First-principles data

PET-MAD-S 1.6+D3(BJ) (machine-learned potential) run on Mg₂AsH in R3̄m finished: volume of the unit cell (hexagonal axes) = 257.6 Å³, number of formula units Z = 3, volume per atom = 21.47 Å³
r²SCAN run on CdZnS₂ in P3m1 finished: unit cell volume = 359.3 Å³, number of formula units Z = 4
r²SCAN run on Mn₂CoZn in Imm2 finished: volume of the unit cell (8 atoms) = 103.8 Å³
r²SCAN+rVV10 run on Sc₂B₂Cl in P6₃/mmc finished: unit cell volume (10 atoms) = 129.7 Å³
r²SCAN run on KNp2Te6 in Immm finished: cell volume = 641.0 Å³, number of formula units Z = 2, volume per atom = 35.61 Å³
MS-B86bl run on PdAuSn₄ in P4/mmm finished: unit cell volume = 142.7 Å³, number of formula units Z = 1
SevenNet-0 (machine-learned potential) run on VPtNi in Imm2 finished: unit cell volume (6 atoms) = 78.31 Å³, volume per atom = 13.05 Å³
PET-OMAD-S (machine-learned potential) run on zircon-type lanthanum vanadate finished: volume of the conventional unit cell (24 atoms) = 371.1 Å³